Within r2SCAN, tetragonal CuAl3 (space group P4_2/n, #86) is found to have an E_above_hull of 65 meV atom⁻¹, an E_coh of 3.76 eV per atom, a DOS(EF) of 0.31 per eV per atom, a γ_band of 2.92 mJ/(mol K²) and a density of 4.02 g/cc.
Within r2SCAN, hexagonal GdV6Sn6 (space group P6/mmm, #191) is found to have an E_above_hull of 0.0 meV atom⁻¹, an E_coh of 4.25 eV per atom, a DOS(EF) of 0.45 per eV per atom, a γ_band of 13.8 mJ/(mol K²), a density of 7.83 g/cc and a heat of formation with spin-orbit effects included of -0.275 eV per atom.
Within r2SCAN, CaCoIn4 (space group Pmma) is found to have an E_above_hull of 57 meV atom⁻¹, an E_coh of 2.98 eV per atom, a DOS(EF) of 0.26 per eV per atom, a γ_band of 3.72 mJ/(mol K²) and a density of 6.95 g/cc.
Within r2SCAN+rVV10, monoclinic La4AgTe2Se (space group P2/m, #10) is found to have an E_above_hull of 43 meV atom⁻¹, an E_coh of 4.98 eV per atom, a DOS(EF) of 0.74 per eV per atom, a γ_band of 14.00 mJ/(mol K²), a density of 6.54 g/cc and a heat of formation with spin-orbit effects included of -1.505 eV per atom.